compound; space group; case; functional; remark; surface formation energy [J/m2]
InN3Sc2(010) surface; C2/c; d_slab = 4.8 Å; r2SCAN+rVV10; doubtful: it includes the strain energy of another functional's geometry; 2.69
FeGeMg3O6(021) surface; C2; -; r2SCAN meta-GGA; -; 1.15
Fe2GeO5(001) surface; Cmcm; d_slab = 14.2 Å; HSE12s; doubtful: it includes the strain energy of another functional's geometry; 1.99
Ti2CoPd; P4/mmm; (102) surface, ending in Ti2CoPd over Ti2CoPd; r2SCAN meta-GGA; -; 1.82
Ga2Nb2Ti(100) surface; P4/mbm; d_slab = 13.6 Å; r2SCAN meta-GGA; -; 2.64
Bi3SbS6; P21/m; (10-1) surface; r2SCAN+rVV10; -; 0.35
BaCu2(10-12) surface; P6/mmm; -; r2SCAN meta-GGA; -; 0.73
Mo8Ru; I4/mmm; (110) surface, 6.6 Å film; r2SCAN+SOC; doubtful: it includes the strain energy of another functional's geometry; 3.16
Ge2LiPr(103) surface; Pnma; -; r2SCAN meta-GGA; -; 0.97
B2Ni5(110) surface; C2/c; non-spin-polarized; r2SCAN meta-GGA; -; 2.63
Nb2Au; P4/nmm; (100) surface, 10.1 Å film; r2SCAN+rVV10; -; 2.54
NaO; Immm; (010) surface, 9.7 Å film; HSE06 hybrid DFT; -; 0.50
monoclinic iron(III) arsenate(001) surface; P21/c; d_slab = 11.0 Å; vdW-DF; "not the ground state; doubtful: it includes the strain energy of another functional's geometry"; 0.72
CaH6IrNa(110) surface; F-43m; terminated by 2 H over NaCaIrH2; r2SCAN meta-GGA; -; 0.60
Ge3Y(110) surface; Cmcm; terminated by Y over Ge; r2SCAN meta-GGA; -; 1.14
BeMgTe3Zn(310) surface; Cc; -; r2SCAN meta-GGA; -; 0.32
C2UV(100) surface; Pnma; d_slab = 11.0 Å; r2SCAN meta-GGA; doubtful; 3.10
Ag3CdIn4; Amm2; (011) surface; r2SCAN+rVV10; -; 0.59
IrMg6(110) surface; Cmcm; terminated by Mg over 2 Mg; r2SCAN meta-GGA; -; 0.88
NiPt2(012) surface; Pnma; -; r2SCAN meta-GGA; -; 1.87
Co2B2O5; P-1; (10-2) surface, ending in O over O and Co2B2O; r2SCAN+U; -; 0.51
Al6Co5Ir(010) surface; Cmmm; d_slab = 12.1 Å; vdW-DF-cx; doubtful: it includes the strain energy of another functional's geometry; 2.59
AlMgSi(112) surface; Pnma; -; r2SCAN meta-GGA; -; 0.71
Cd4Er(105) surface; Imma; -; r2SCAN meta-GGA; -; 0.80